Calculated properties

Hf3S3SeTe2 in P31m (strained +3.38% in shear between [11-20] and [0001]) was studied in optB88-vdW, where its ΔE vs. the undeformed cell equals 0.837 meV per atom and its σ_shear equals 0.294 GPa. ordered Cd0.6Hg0.4S in R3m (-3% [0001] uniaxial strain) was studied in PBEsol+D3, where its ΔE vs. the undeformed cell equals 3.762 meV per atom and its stress along the uniaxial loading direction (positive for tension) equals -1.585 GPa. Within HSE06 hybrid DFT, BaSb2O6 in P4/mmm ((001)-plane biaxial strain: +1%) is found to have a ΔE vs. the undeformed cell of 3.095 meV per atom and an avg. in-plane stress (+ = tension) of 3.522 GPa. ordered CdS0.25Se0.75 in R3m ((0001)-plane biaxial strain: +2%) was studied in r2SCAN meta-GGA, where its ΔE vs. the undeformed cell equals 6.027 meV per atom and its avg. in-plane stress (+ = tension) equals 1.708 GPa. BaGa in R-3m (+3% axial strain along [11-20] at fixed cross-section) was studied in HSE06 hybrid DFT, where its ΔE vs. the undeformed cell equals 5.136 meV per atom and its stress along the uniaxial loading direction (positive for tension) equals 1.577 GPa. Within HSE06+D3, Sb2S2Se in R-3m (-2.25% biaxial strain in the (0001) plane, other dimensions held) (remark: doubtful) is found to have a ΔE vs. the undeformed cell of 10.51 meV per atom. Within DFT (PBEsol), BaSeP2O8 in C2/m (-4.5% biaxial strain in the (001) plane, other dimensions held) is found to have a ΔE vs. the undeformed cell of 34.66 meV per atom and an avg. in-plane stress (+ = tension) of -9.468 GPa. Within DFT (PBEsol), double perovskite LiLa2NbO6 ((001)-plane biaxial strain: +1%) is found to have a ΔE vs. the undeformed cell of 1.240 meV per atom and an avg. in-plane stress (+ = tension) of 1.547 GPa. CdY2Ag in P4/mmm ((001)-plane biaxial strain: +2.4%) was studied in optB86b-vdW (remark: doubtful), where its ΔE vs. the undeformed cell equals 7.392 meV per atom. Within MACE-MPA-0 (machine-learned potential), HfCuPb in Pnma ((100)-plane biaxial strain: +2%, cell clamped out of plane) (remark: doubtful: it relaxed to a cell whose proportions differ from the given one's by over 8%) is found to have a ΔE vs. the undeformed cell of 10.50 meV per atom and an avg. in-plane stress (+ = tension) of 3.931 GPa. post-perovskite MgGeO3 ((100)-plane biaxial strain: -1%) was studied in CHGNet 0.3.0 (machine-learned potential), where its ΔE vs. the undeformed cell equals 2.064 meV per atom and its avg. in-plane stress (+ = tension) equals -3.477 GPa. Within r2SCAN+D3(BJ), ordered Al0.75Ga0.25P0.5As0.5 in Amm2 (+0.8% [100] uniaxial strain) is found to have a ΔE vs. the undeformed cell of 0.552 meV per atom and a stress along the uniaxial loading direction (positive for tension) of 1.030 GPa. Within PET-OMAD-S (machine-learned potential), NiZn7 in Fm-3m ((111)-plane biaxial strain: -2.4%) is found to have a ΔE vs. the undeformed cell of 7.285 meV per atom and an avg. in-plane stress (+ = tension) of -4.128 GPa. Rh2CoPtAl4 in R-3m ((0001)-plane biaxial strain: -2%) was studied in MACE-MPA-0 (machine-learned potential), where its ΔE vs. the undeformed cell equals 12.44 meV per atom and its avg. in-plane stress (+ = tension) equals -7.615 GPa. δ-Al3Ni2 (strained +2.25% in shear between [0001] and [11-20]) was studied in MEAM (force field), where its ΔE vs. the undeformed cell equals 0.906 meV per atom and its σ_shear equals 0.911 GPa. Within PET-OMat-S (machine-learned potential), Mg6MnO8 in Fm-3m (+0.5% [001] uniaxial strain) is found to have a ΔE vs. the undeformed cell of 0.158 meV per atom and a stress along the uniaxial loading direction (positive for tension) of 0.991 GPa. InNbO4 in P2/c (strained +4.5% in shear between [100] and [010]) was studied in DFT (PBEsol), where its ΔE vs. the undeformed cell equals 4.460 meV per atom and its σ_shear equals 2.648 GPa. Zr2Al3 in Fdd2 ((001)-plane biaxial strain: -1%) was studied in EAM (force field) (remark: doubtful: it relaxed to a cell whose proportions differ from the given one's by over 8%), where its ΔE vs. the undeformed cell equals 0.993 meV per atom and its avg. in-plane stress (+ = tension) equals -0.816 GPa. Within r2SCAN meta-GGA, B2NP in P-4m2 (+2% [001] uniaxial strain) is found to have a ΔE vs. the undeformed cell of 5.020 meV per atom and a stress along the uniaxial loading direction (positive for tension) of 9.556 GPa. Within MEAM (force field), MnFe3 in Pmma (+1.5% [100] uniaxial strain) is found to have a ΔE vs. the undeformed cell of 1.688 meV per atom and a stress along the uniaxial loading direction (positive for tension) of 3.038 GPa. ordered Sc0.25Al0.75N in Amm2 ((010)-plane biaxial strain: +2%, cell clamped out of plane) was studied in r2SCAN meta-GGA, where its ΔE vs. the undeformed cell equals 11.87 meV per atom and its avg. in-plane stress (+ = tension) equals 8.293 GPa. Within HSE12, Ag3SbO4 in P-43n (+2% axial strain along [110] at fixed cross-section) is found to have a ΔE vs. the undeformed cell of 1.466 meV per atom and a stress along the uniaxial loading direction (positive for tension) of 1.368 GPa. Within DFT-LDA, ordered InSe0.25S0.75 in Cm ((100)-plane biaxial strain: +0.5%) is found to have a ΔE vs. the undeformed cell of 0.368 meV per atom and an avg. in-plane stress (+ = tension) of 0.452 GPa. ordered Ba0.75Sr0.25NiO2 in Imm2 (-1% [001] uniaxial strain) was studied in r2SCAN meta-GGA, where its ΔE vs. the undeformed cell equals 0.697 meV per atom and its stress along the uniaxial loading direction (positive for tension) equals -1.330 GPa.